Computed values

Q: What does r²SCAN give for AlMo3O6 (P-62m)?
A: The total spin moment per formula unit is 0.00 μB.

Q: What does rev-vdW-DF2 give for Pb3As2 (R-3m)?
A: The net moment per formula unit is 0.00 μB.

Task: estimate the r2SCAN+U+rVV10 result for KMnSnI5 (C2/c).
Answer: net magnetic moment 0.00 μB/formula unit

Task: estimate the r²SCAN result for KPd5Sb3 (Cmcm).
Answer: magnetic moment 0.00 μB per formula unit

Q: What does r²SCAN give for NaZr2N3 (C2/m)?
A: The net magnetic moment is 0.00 μB per formula unit.

Task: estimate the HSE06 result for Bi3NbO7 (C2221).
Answer: magnetic moment 0.00 μB per formula unit

Q: What does r²SCAN give for Pd5SnP (P4/mmm)?
A: The total spin moment per formula unit is 0.00 μB.

Q: What does r2SCAN+U give for Cs2TlCuF6 (I4/mmm)?
A: The magnetic moment is 0.00 μB/formula unit.